Simulation summary

Formula; Symmetry; Functional; Result
AuCs6Br3F2; #12; r²SCAN+rVV10; "nearest neighbours (Cs–F) 2.96 Å; nearest neighbours (Cs–Au) 3.41 Å; nearest neighbours (Cs–Br) 3.43 Å"
Zr6Ag7F31; #148; r²SCAN; "nearest neighbours (Zr–F) 2.06 Å; nearest neighbours (Ag–F) 2.44 Å; nearest neighbours (F–F) 2.63 Å"
GaRh5Mg2B2; #127; r²SCAN; "nearest neighbours (Rh–B) 2.14 Å; nearest neighbours (Rh–Ga) 2.57 Å; nearest neighbours (Mg–B) 2.61 Å"
AlCo2Hf2; #65; r²SCAN; "nearest neighbours (Co–Al) 2.39 Å; nearest neighbours (Hf–Co) 2.60 Å"
CaCu3S3; R-3; r²SCAN; "nearest neighbours (Cu–S) 2.30 Å; nearest neighbours (Ca–S) 2.82 Å"
Ba3Ga3N5; P-1; r²SCAN; "nearest neighbours (Ga–N) 1.94 Å; nearest neighbours (Ba–N) 2.65 Å"
RuPuHgO6; #15; r²SCAN+U; "nearest neighbours (Ru–O) 1.93 Å; nearest neighbours (Pu–O) 2.10 Å; nearest neighbours (Hg–O) 2.11 Å"
Au2Cl13; #2; r²SCAN+rVV10; "nearest neighbours (Cl–Cl) 2.01 Å; nearest neighbours (Au–Cl) 2.28 Å"
AmCs4O5; #79; r²SCAN; "nearest neighbours (Am–O) 1.99 Å; nearest neighbours (Cs–O) 2.91 Å"
PtBa2O3; #71; r²SCAN; "nearest neighbours (Pt–O) 2.04 Å; nearest neighbours (Ba–O) 2.65 Å"
RhNi2La8; #12; r²SCAN; "nearest neighbours (La–Rh) 2.76 Å; nearest neighbours (La–Ni) 2.88 Å"
Rb5AuBi2; R-3m; r²SCAN+rVV10; "nearest neighbours (Au–Bi) 2.73 Å; nearest neighbours (Rb–Bi) 3.67 Å; nearest neighbours (Rb–Au) 3.70 Å; nearest neighbours (Rb–Rb) 3.89 Å"
AlGa2Zn; #123; r²SCAN; "nearest neighbours (Ga–Al) 2.83 Å; nearest neighbours (Zn–Ga) 2.83 Å"
LaAg5Se4; Immm; r²SCAN; "nearest neighbours (Ag–Se) 2.67 Å; nearest neighbours (La–Se) 3.03 Å"
WBrCl3; #2; r²SCAN+U+rVV10; "nearest neighbours (W–Cl) 2.32 Å; nearest neighbours (W–Br) 2.58 Å"
CoAcSr2O5; #140; r²SCAN+U; "nearest neighbours (Co–O) 1.84 Å; nearest neighbours (Sr–O) 2.44 Å; nearest neighbours (Ac–O) 2.83 Å"
ZnHgBaF6; #149; r²SCAN; "nearest neighbours (Zn–F) 2.04 Å; nearest neighbours (Hg–F) 2.30 Å; nearest neighbours (Ba–F) 2.62 Å"
KGeON; #29; r²SCAN; "nearest neighbours (Ge–O) 1.74 Å; nearest neighbours (Ge–N) 1.85 Å; nearest neighbours (K–O) 2.67 Å"
Fr3B12H12Br; #166; r²SCAN; "nearest neighbours (B–H) 1.20 Å; nearest neighbours (Fr–H) 3.19 Å; nearest neighbours (H–Br) 3.62 Å"
Tl2KAsBr6; #148; r²SCAN+rVV10; "nearest neighbours (As–Br) 2.65 Å; nearest neighbours (K–Br) 3.18 Å; nearest neighbours (Tl–Br) 3.34 Å"
BiCu2Rb4As; #38; r²SCAN+rVV10; "nearest neighbours (Cu–As) 2.30 Å; nearest neighbours (Cu–Bi) 2.59 Å; nearest neighbours (Rb–Rb) 3.43 Å; nearest neighbours (Rb–As) 3.56 Å"
Ta3Te4Se2; #12; r²SCAN+rVV10; "nearest neighbours (Ta–Se) 2.54 Å; nearest neighbours (Ta–Te) 2.67 Å"
TiYO3; #9; r²SCAN+U; "nearest neighbours (Ti–O) 1.92 Å; nearest neighbours (Y–O) 2.23 Å"
Li3Pm2TmSe6; C2/m; r²SCAN; "nearest neighbours (Li–Se) 2.80 Å; nearest neighbours (Tm–Se) 2.83 Å; nearest neighbours (Pm–Se) 2.92 Å"